{"compound": "Pd5PtSb2", "space_group": "Pbam", "method": "PBEsol", "unit cell volume [Å³]": 255.4, "number of formula units Z": 2}
{"compound": "yttrium sulfofluoride", "space_group": "Pnma", "method": "HSE06", "unit cell volume (Z = 4) [Å³]": 246.7}
{"compound": "La₂O", "space_group": "P4/mmm", "method": "SevenNet-0 (machine-learned potential)", "unit cell volume (3 atoms) [Å³]": 71.86, "volume per atom [Å³]": 23.95}
{"compound": "YCo₂As₂", "space_group": "I4/mmm", "method": "PBE", "unit cell volume (10 atoms) [Å³]": 159.5}
{"compound": "SbGaN2", "space_group": "R-3m", "method": "r2SCAN-L", "unit cell volume (hexagonal axes, 12 atoms) [Å³]": 149.5}
{"compound": "CsSi8H", "space_group": "P21/m", "method": "HSEsol", "unit cell volume [Å³]": 418.6, "number of formula units Z": 2}
{"compound": "Ta2CSe", "space_group": "P-3m1", "method": "r2SCAN", "unit cell volume [Å³]": 130.7, "number of atoms in the cell": 8}
{"compound": "C4H10Cl2NOP", "space_group": "P21/c", "method": "r2SCAN+rVV10", "unit cell volume (Z = 4) [Å³]": 820.0}
{"compound": "carbon ditelluride", "space_group": "Pnma", "method": "r2SCAN+D3(BJ)", "unit cell volume [Å³]": 418.1, "number of formula units Z": 4}
{"compound": "Sr₅Ta₄O₁₅", "space_group": "P-3m1", "method": "PBEsol", "unit cell volume [Å³]": 317.7, "number of formula units Z": 1, "volume per atom [Å³]": 13.24}
{"compound": "TiAu₄", "space_group": "I4/m", "method": "HSE06", "unit cell volume (Z = 2) [Å³]": 168.9}
{"compound": "LuLi", "space_group": "Pm-3m", "method": "r2SCAN", "unit cell volume (Z = 1) [Å³]": 47.62, "volume per atom [Å³]": 23.81}